Calculated properties

| crystal | space group | method | free-carrier plasma frequency [eV] | Fermi velocity v_F (rms) [×10⁵ m/s] | bulk resistivity × electron mean free path [×10⁻¹⁶ Ω m²] | minimum unscreened plasma frequency [eV] | plasma frequency along the direction where it is highest [eV] | figure of merit ρλ along the optimal transport axis [×10⁻¹⁶ Ω m²] |
|---|---|---|---|---|---|---|---|---|
| BiMoS | C2/m | r2SCAN+rVV10 | 3.44 | 6.41 | 27.9 | 2.28 | 4.35 | 19.5 |
| Co3GeSb5 | P2/m | DFT-r2SCAN | 2.48 | 6.39 | 52.9 | 0.83 | 3.91 | 21.7 |
| SrPd3Be2 | P6/mmm | DFT-r2SCAN | 5.11 | 7.44 | 15.0 | 3.76 | 7.08 | 8.55 |
| TiVBi | I4/mmm | r2SCAN+rVV10 | 2.99 | 3.40 | 21.1 | 0.85 | 3.61 | 14.5 |